Simulation summary

When BF3 in R-3c is calculated with BSE on r2SCAN, the B K-edge linear dichroism is 34.90 Mb.